GGA-PBEsol run on MnPt3 (P63/mmc) finished: unit cell volume (Z = 2) = 116.7 Å³
r²SCAN+rVV10 run on PbSiO4 (P2/c) finished: unit-cell volume (12 atoms) = 124.5 Å³